{"compound": "YMg2Ge", "space_group": "P4/mmm", "method": "DFT-r2SCAN", "main component V_zz of the EFG tensor at Ge [×10²¹ V/m²]": 12.6, "η of the EFG at Ge": 0.00, "magnitude of the Ge quadrupole coupling constant [MHz]": 59.6, "highest zero-field quadrupole resonance frequency of the Ge nuclei [MHz]": 9.93}